Computed values

r²SCAN gives ZrIr6Si4 (P-6m2, #187) a permittivity at 633 nm (ε1) of 13 and a permittivity at 633 nm (ε2) of 22.

r²SCAN predicts that NaCuF2 (R-3m) has an energy above hull of 100 meV/atom, a cohesive energy of 3.78 eV/atom and a density of 3.73 g/cm³.

r²SCAN predicts that BaPd2Al3 (Cmcm) has a mean Bader basin volume (Ba) of 26.7 Å³, a mean Bader basin volume (Pd) of 27.6 Å³ and a mean Bader basin volume (Al) of 13.1 Å³.

r²SCAN gives Mg2S2Cl3 (P-1, #2) a net magnetic moment of 0.00 μB per atom.

r²SCAN gives Ba2UBe2P4 (C2/m) a sizes of spin moments (with spin-orbit coupling, U) of 1.71 μB and a net spin moment (with spin-orbit coupling) of 1.84 μB per formula unit.

r²SCAN predicts that Rb2HgF4 (I4/mmm, #139) has a distance to the next valence band of 0.17 eV.

r²SCAN gives Mg3Pd3Au2 (Pmmm, #47) a mean Bader basin volume (Mg) of 5.7 Å³, a mean Bader basin volume (Pd) of 20.7 Å³ and a mean Bader basin volume (Au) of 25.1 Å³.

r²SCAN gives CrFeAs4 (P2/m) a states at the Fermi level per eV per atom of its element (Cr 3d) of 1.06, a states at the Fermi level per eV per atom of its element (Fe 3d) of 0.41, a states at the Fermi level per eV per atom of its element (As 4s) of 0.008 and a states at the Fermi level per eV per atom of its element (As 4p) of 0.15.

GGA-PBEsol gives Co4Pd5PtNi2 (P1, #1) a mean distance from Pt to its 12 nearest neighbours of 2.647 Å.

r²SCAN predicts that ScMg14Zn (P4/mmm, #123) has an electrons per atom (filled shells, Sc 3d) of 2.3, a band centre from the Fermi level (filled shells, Sc 3d) of -1.05 eV, an electrons per atom (filled shells, Zn 3d) of 10 and a band centre from the Fermi level (filled shells, Zn 3d) of -7.52 eV.

HSE predicts that Sr2ThZrN4 (P2/m, #10) has a computed least direct gap of 1.02 eV, a computed band gap with spin-orbit coupling of 0.81 eV and a computed least direct gap with spin-orbit coupling of 0.81 eV.

r²SCAN gives Ca2ZnP2 (Cmc21, #36) (temperature: 300 K) a lattice thermal conductivity of 2.9 W/(m K), an isotopically pure lattice thermal conductivity of 3.0 W/(m K), a lattice thermal conductivity in 100 nm grains of 2.1 W/(m K), a lattice thermal diffusivity of 1.7 mm²/s, an isochoric heat capacity of 1.74 MJ/(m³ K) and a heat capacity weighted anharmonic linewidth percent of frequency of 2.0.

r²SCAN + SOC gives eta-Nb3Fe3N an orbital moments (spins along a, Nb) of 0.003 μB.

r²SCAN+rVV10 predicts that amorphous lutetium tantalum oxide (Ta/(Lu+Ta) = 0.5) (remark: a learned potential made the glass) has a Cahill-Pohl minimum thermal conductivity at 300 K of 0.80 W/(m K), a Cahill-Pohl minimum thermal conductivity at high temperature of 0.86 W/(m K), a longitudinal speed of sound of 4.32 km/s and a transverse speed of sound of 2.25 km/s.

r²SCAN+D3 predicts that tantalum nickel sulfide (Cmcm, #63) has a formation energy of -1.06 eV per atom.

r²SCAN predicts that Nb13W3 (Amm2) has a states at the Fermi level of 1.18 per eV per atom.

r²SCAN gives the (010) surface of Cu3Al (Pmmn) (ending in half a plane of CuAl over 2 Cu) a tensile surface stress averaged over directions of 1.8 N/m.

r²SCAN predicts that Sc3OsAl3Si2 (P-62m) has an interband ε2 (3 eV) of 19 and an interband ε2 (5 eV) of 10.

GGA-PBEsol gives Sc3NiIn2 (P4/mmm, #123) a transverse speed of sound in a polycrystal of 2.721 km/s and an elastic Debye temperature of 335.3 K.

r²SCAN predicts that Sc2SiO4(CO3) (P-1, #2) has an electron Frohlich coupling of 6.38, a hole Frohlich coupling of 6.46 and a mean longitudinal polar phonon of 76 meV.

r²SCAN with HSE06 band edges gives Si(110) contacted by ZrSi2, with Ge segregation (remark: this method failed its lab check) an electron barrier of 0.48 eV and a hole barrier of 0.64 eV.

MACE-MPA-0 (machine-learned potential) predicts that PdNiSn4 (P4/mmm, #123) has a lowest optical phonon at the zone centre (negative if imaginary) of 60.10 cm⁻¹.

r²SCAN + SOC predicts that Cr2RhC (R3m, #160) has an orbital moments (spins along b, Rh) of 0.005 μB.

r²SCAN + SOC predicts that Ni2Rh5Pt (I4/mmm) has an orbital moments (spins along a, Ni) of 0.046 μB.